formula; space group; theory; remark; result
GaBaLiSb2; I-4m2, no. 119; r2SCAN+rVV10 shifted to the HSE06 gap; -; "calculated absorption onset relative to the band gap 0.03 eV; photon energy at which the direct absorption coefficient reaches 10 μm⁻¹ 1.37 eV; direct-transition absorption coefficient α(589 nm) 29 per μm; ideal solar cell efficiency for a 0.5 μm thick absorber with direct absorption only 6.5 %"
FeCuTlSe2; I-4m2, no. 119; r2SCAN shifted to the HSE06 gap; -; "calculated absorption onset relative to the band gap 0.50 eV; photon energy at which the direct absorption coefficient reaches 10 μm⁻¹ 1.93 eV; direct-transition absorption coefficient α(589 nm) 21 per μm; ideal solar cell efficiency for a 0.5 μm thick absorber with direct absorption only 17.5 %"
Ca5As4P4; C2/m, no. 12; r2SCAN shifted to the HSE06 gap; -; "calculated absorption onset relative to the band gap 0.44 eV; photon energy at which the direct absorption coefficient reaches 10 μm⁻¹ 2.44 eV; direct-transition absorption coefficient α(589 nm) 0.97 per μm; ideal solar cell efficiency for a 0.5 μm thick absorber with direct absorption only 18.5 %"
Cu2BaSe2; Fddd, no. 70; r2SCAN shifted to the HSE06 gap; -; "calculated absorption onset relative to the band gap 0.13 eV; photon energy at which the direct absorption coefficient reaches 10 μm⁻¹ 2.33 eV; direct-transition absorption coefficient α(589 nm) 5.3 per μm; ideal solar cell efficiency for a 0.5 μm thick absorber with direct absorption only 26.0 %"
In2Zn5Te8; I-4m2, no. 119; r2SCAN+rVV10 shifted to the HSE06 gap; -; "calculated absorption onset relative to the band gap 0.12 eV; photon energy at which the direct absorption coefficient reaches 10 μm⁻¹ 2.63 eV; direct-transition absorption coefficient α(589 nm) 3.0 per μm; ideal solar cell efficiency for a 0.5 μm thick absorber with direct absorption only 27.3 %"
CrAlSe3; P21/m, no. 11; r2SCAN+rVV10 shifted to the HSE06 gap; -; "calculated absorption onset relative to the band gap 0.29 eV; photon energy at which the direct absorption coefficient reaches 10 μm⁻¹ 2.43 eV; direct-transition absorption coefficient α(589 nm) 1.3 per μm; ideal solar cell efficiency for a 0.5 μm thick absorber with direct absorption only 18.7 %"
SnKS3; P-1, no. 2; r2SCAN+rVV10 shifted to the HSE06 gap; -; "calculated absorption onset relative to the band gap 0.21 eV; photon energy at which the direct absorption coefficient reaches 10 μm⁻¹ 3.23 eV; direct-transition absorption coefficient α(589 nm) 0.00 per μm; ideal solar cell efficiency for a 0.5 μm thick absorber with direct absorption only 10.3 %"
GaCoSm3S7; P63, no. 173; r2SCAN shifted to the HSE06 gap; 4f levels left out; "calculated absorption onset relative to the band gap 0.21 eV; photon energy at which the direct absorption coefficient reaches 10 μm⁻¹ 3.43 eV; direct-transition absorption coefficient α(589 nm) 0.49 per μm; ideal solar cell efficiency for a 0.5 μm thick absorber with direct absorption only 18.1 %"
NaLiTa2S4; P-3m1; r2SCAN shifted to the HSE06 gap; -; "calculated absorption onset relative to the band gap 0.98 eV; photon energy at which the direct absorption coefficient reaches 10 μm⁻¹ 2.13 eV; ideal solar cell efficiency for a 0.5 μm thick absorber with direct absorption only 9.3 %"
NbSeBr3; P2/c, no. 13; r2SCAN+rVV10 shifted to the HSE06 gap; -; "calculated absorption onset relative to the band gap 0.29 eV; photon energy at which the direct absorption coefficient reaches 10 μm⁻¹ 2.88 eV; direct-transition absorption coefficient α(589 nm) 3.6 per μm; ideal solar cell efficiency for a 0.5 μm thick absorber with direct absorption only 15.6 %"
PuLi2SbS4; P2/m, no. 10; r2SCAN shifted to the HSE06 gap; -; "calculated absorption onset relative to the band gap 0.36 eV; photon energy at which the direct absorption coefficient reaches 10 μm⁻¹ 3.12 eV; direct-transition absorption coefficient α(589 nm) 1.4 per μm; ideal solar cell efficiency for a 0.5 μm thick absorber with direct absorption only 15.8 %"
KCu2MoCl8; P-1; r2SCAN+U+rVV10 shifted to the HSE06 gap; -; "calculated absorption onset relative to the band gap 0.01 eV; photon energy at which the direct absorption coefficient reaches 10 μm⁻¹ 1.01 eV; direct-transition absorption coefficient α(589 nm) 3.1 per μm; ideal solar cell efficiency for a 0.5 μm thick absorber with direct absorption only 22.6 %"
C28H20Cl6N4; P-1; r2SCAN+rVV10 shifted to the HSE06 gap; -; "calculated absorption onset relative to the band gap 0.01 eV; photon energy at which the direct absorption coefficient reaches 10 μm⁻¹ 2.31 eV; direct-transition absorption coefficient α(589 nm) 0.00 per μm; ideal solar cell efficiency for a 0.5 μm thick absorber with direct absorption only 16.2 %"
VU2Ba3O9; P-3m1, no. 164; r2SCAN+U shifted to the HSE06 gap; -; "calculated absorption onset relative to the band gap 0.20 eV; photon energy at which the direct absorption coefficient reaches 10 μm⁻¹ 1.99 eV; direct-transition absorption coefficient α(589 nm) 30 per μm; ideal solar cell efficiency for a 0.5 μm thick absorber with direct absorption only 20.9 %"
MoLaBa2O6; P21/c, no. 14; r2SCAN+U shifted to the HSE06 gap; -; "calculated absorption onset relative to the band gap 0.55 eV; photon energy at which the direct absorption coefficient reaches 10 μm⁻¹ 1.86 eV; direct-transition absorption coefficient α(589 nm) 2.7 per μm; ideal solar cell efficiency for a 0.5 μm thick absorber with direct absorption only 11.9 %"
C16H10BrFO; P-1, no. 2; r2SCAN+rVV10 shifted to the HSE06 gap; -; "calculated absorption onset relative to the band gap 0.02 eV; photon energy at which the direct absorption coefficient reaches 10 μm⁻¹ 3.03 eV; direct-transition absorption coefficient α(589 nm) 0.00 per μm; ideal solar cell efficiency for a 0.5 μm thick absorber with direct absorption only 4.2 %"
ZrAgSi2O7; C2, no. 5; r2SCAN shifted to the HSE06 gap; -; "calculated absorption onset relative to the band gap 0.09 eV; photon energy at which the direct absorption coefficient reaches 10 μm⁻¹ 2.19 eV; direct-transition absorption coefficient α(589 nm) 0.00 per μm; ideal solar cell efficiency for a 0.5 μm thick absorber with direct absorption only 18.2 %"
TiLi11P5; Cm, no. 8; r2SCAN shifted to the HSE06 gap; -; "calculated absorption onset relative to the band gap 0.45 eV; photon energy at which the direct absorption coefficient reaches 10 μm⁻¹ 2.16 eV; direct-transition absorption coefficient α(589 nm) 6.9 per μm; ideal solar cell efficiency for a 0.5 μm thick absorber with direct absorption only 19.3 %"
MgGe2VO6; P21/c, no. 14; r2SCAN+U shifted to the HSE06 gap; -; "calculated absorption onset relative to the band gap 0.31 eV; photon energy at which the direct absorption coefficient reaches 10 μm⁻¹ 5.39 eV; direct-transition absorption coefficient α(589 nm) 1.6 per μm; ideal solar cell efficiency for a 0.5 μm thick absorber with direct absorption only 22.2 %"
Fe2IrCl8; Cm; r2SCAN+U+rVV10 shifted to the HSE06 gap; -; "calculated absorption onset relative to the band gap 0.26 eV; photon energy at which the direct absorption coefficient reaches 10 μm⁻¹ 1.89 eV; direct-transition absorption coefficient α(589 nm) 8.8 per μm; ideal solar cell efficiency for a 0.5 μm thick absorber with direct absorption only 25.2 %"
ScCuOS; P4/nmm, no. 129; r2SCAN shifted to the HSE06 gap; -; "calculated absorption onset relative to the band gap 0.04 eV; photon energy at which the direct absorption coefficient reaches 10 μm⁻¹ 3.14 eV; direct-transition absorption coefficient α(589 nm) 0.00 per μm; ideal solar cell efficiency for a 0.5 μm thick absorber with direct absorption only 8.6 %"
WTaCoO6; P42nm, no. 102; r2SCAN+U shifted to the HSE06 gap; -; "calculated absorption onset relative to the band gap 0.50 eV; photon energy at which the direct absorption coefficient reaches 10 μm⁻¹ 3.20 eV; direct-transition absorption coefficient α(589 nm) 0.75 per μm; ideal solar cell efficiency for a 0.5 μm thick absorber with direct absorption only 17.1 %"
IrHgCsF6; P312, no. 149; r2SCAN shifted to the HSE06 gap; -; "calculated absorption onset relative to the band gap 0.09 eV; photon energy at which the direct absorption coefficient reaches 10 μm⁻¹ 2.54 eV; direct-transition absorption coefficient α(589 nm) 0.00 per μm; ideal solar cell efficiency for a 0.5 μm thick absorber with direct absorption only 13.2 %"
BaSe2; Cm, no. 8; r2SCAN+rVV10 shifted to the HSE06 gap; -; "calculated absorption onset relative to the band gap 0.24 eV; photon energy at which the direct absorption coefficient reaches 10 μm⁻¹ 2.57 eV; direct-transition absorption coefficient α(589 nm) 0.66 per μm; ideal solar cell efficiency for a 0.5 μm thick absorber with direct absorption only 18.1 %"
Ba3Sr4Sn4; Immm; r2SCAN shifted to the HSE06 gap; -; "calculated absorption onset relative to the band gap 0.17 eV; photon energy at which the direct absorption coefficient reaches 10 μm⁻¹ 1.28 eV; direct-transition absorption coefficient α(589 nm) 51 per μm; ideal solar cell efficiency for a 0.5 μm thick absorber with direct absorption only 7.4 %"
OsRb2Cs3O6; C2/m, no. 12; r2SCAN shifted to the HSE06 gap; -; "calculated absorption onset relative to the band gap 0.08 eV; photon energy at which the direct absorption coefficient reaches 10 μm⁻¹ 1.44 eV; direct-transition absorption coefficient α(589 nm) 0.00 per μm; ideal solar cell efficiency for a 0.5 μm thick absorber with direct absorption only 14.3 %"
Bi2AuK2Cs3; R-3m, no. 166; r2SCAN shifted to the HSE06 gap + SOC; -; "calculated absorption onset relative to the band gap 0.56 eV; photon energy at which the direct absorption coefficient reaches 10 μm⁻¹ 1.68 eV; direct-transition absorption coefficient α(589 nm) 25 per μm; ideal solar cell efficiency for a 0.5 μm thick absorber with direct absorption only 14.1 %"
BiLiNa4O5; C2/m, no. 12; r2SCAN shifted to the HSE06 gap; -; "calculated absorption onset relative to the band gap 0.61 eV; photon energy at which the direct absorption coefficient reaches 10 μm⁻¹ 3.44 eV; direct-transition absorption coefficient α(589 nm) 0.00 per μm; ideal solar cell efficiency for a 0.5 μm thick absorber with direct absorption only 3.4 %"
Ag3Br2Cl; P3m1, no. 156; r2SCAN+rVV10 shifted to the HSE06 gap; -; "calculated absorption onset relative to the band gap 0.03 eV; photon energy at which the direct absorption coefficient reaches 10 μm⁻¹ 4.51 eV; direct-transition absorption coefficient α(589 nm) 0.00 per μm; ideal solar cell efficiency for a 0.5 μm thick absorber with direct absorption only 13.4 %"
NaGeP; R3m; r2SCAN+rVV10 shifted to the HSE06 gap; -; "calculated absorption onset relative to the band gap 1.08 eV; photon energy at which the direct absorption coefficient reaches 10 μm⁻¹ 2.44 eV; direct-transition absorption coefficient α(589 nm) 0.00 per μm; ideal solar cell efficiency for a 0.5 μm thick absorber with direct absorption only 7.6 %"
Sc2LaNa3Se6; C2/m, no. 12; r2SCAN+rVV10 shifted to the HSE06 gap; -; "calculated absorption onset relative to the band gap 0.69 eV; photon energy at which the direct absorption coefficient reaches 10 μm⁻¹ 3.27 eV; direct-transition absorption coefficient α(589 nm) 0.00 per μm; ideal solar cell efficiency for a 0.5 μm thick absorber with direct absorption only 2.9 %"
CaSe2; I4/mcm, no. 140; r2SCAN shifted to the HSE06 gap; -; "calculated absorption onset relative to the band gap 1.32 eV; photon energy at which the direct absorption coefficient reaches 10 μm⁻¹ 2.88 eV; direct-transition absorption coefficient α(589 nm) 0.00 per μm; ideal solar cell efficiency for a 0.5 μm thick absorber with direct absorption only 4.5 %"